crystal & symmetry & theory & unit cell volume [Å³] & number of formula units Z \\
\hline
CaMgCo2Si2 & P-3m1 & r2SCAN & 96.52 & 1 \\